Computed values

compound  space group  method  remark  result
α-Zr  P6$_3$/mmc  PET-MAD-S 1.6 (machine-learned potential)  -  unit cell volume 47.21 Å³; number of atoms in the cell 2
trigonal Na$_2$O  P-3m1  DFT (PBEsol)  -  unit cell volume 56.17 Å³; number of atoms in the cell 3; volume per atom 18.72 Å³
Li2ScTl  F-43m  r2SCAN meta-GGA  -  unit cell volume (Z = 4) 312.6 Å³; volume per atom 19.54 Å³
trigonal CuNi$_2$Co$_2$  P-3m1  HSE06 hybrid DFT  doubtful  unit cell volume (Z = 1) 59.78 Å³; volume per atom 11.96 Å³
orthorhombic In$_3$Li  Pnma  r2SCAN meta-GGA  -  unit cell volume (16 atoms) 399.7 Å³
BeHF  I212121  MS1  -  unit cell volume (Z = 4) 129.7 Å³
tetragonal Al$_2$CTe  I-42d  r2SCAN+rVV10  -  unit cell volume 296.8 Å³; number of atoms in the cell 16
Cu3Au-type Ir$_3$Sc  -  r2SCAN meta-GGA  -  unit cell volume 60.55 Å³; number of atoms in the cell 4
tetragonal RhTi$_2$  I4/mmm  PET-OMat-S (machine-learned potential)  -  unit cell volume 92.66 Å³; number of atoms in the cell 6
BaSrTa2O6  Amm2  MACE-MPA-0 (machine-learned potential)  -  unit cell volume 277.5 Å³; number of formula units Z 2
ZnS  P3m1  PET-OMat-S+D3(BJ) (machine-learned potential)  -  unit cell volume 311.5 Å³; number of formula units Z 8
monoclinic Bi$_2$Y$_6$SbTe$_3$  C2/m  r2SCAN+rVV10  -  unit cell volume 715.7 Å³; number of atoms in the cell 24
orthorhombic TiCs$_2$N$_2$  Ibam  DFT (PBE)  -  unit cell volume (Z = 4) 528.0 Å³
cubic VO  Pm-3m  r2SCAN meta-GGA  -  unit cell volume (6 atoms) 59.34 Å³; volume per atom 9.890 Å³
Ba2InPbP  P21/m  r2SCAN meta-GGA  -  unit cell volume 379.4 Å³; number of atoms in the cell 10
hexagonal ReCaH$_9$  P6$_3$/mmc  DFT (PBE)  -  unit cell volume (22 atoms) 183.9 Å³
cubic ordered ZnTe$_{0.25}$S$_{0.75}$  P-43m  PBE+U+D3(BJ)  -  unit cell volume (8 atoms) 173.0 Å³
tetragonal Ba$_2$TeSe  P4/mmm  DFT (PBEsol)  -  unit cell volume 133.9 Å³; number of formula units Z 1
Ba2SrZr3O9  Cmmm  SevenNet-0 (machine-learned potential)  -  unit cell volume 455.9 Å³; number of formula units Z 2; volume per atom 15.20 Å³
rhombohedral GaMg$_3$Ba$_2$  R-3m  mBEEF  -  unit cell volume (hexagonal axes, 18 atoms) 556.0 Å³
PbMg2F6  P-31m  r2SCAN meta-GGA  -  unit cell volume 125.3 Å³; number of atoms in the cell 9; volume per atom 13.92 Å³
monoclinic Ba$_6$As$_2$PS  P2$_1$/c  r2SCAN+rVV10  -  unit cell volume (20 atoms) 768.6 Å³
monoclinic ScAu$_3$Cl$_6$  C2/m  r2SCAN+rVV10  -  unit cell volume (Z = 2) 475.0 Å³
CsCl-type CdTm  Pm-3m  DFT-LDA  -  unit cell volume (Z = 1) 47.97 Å³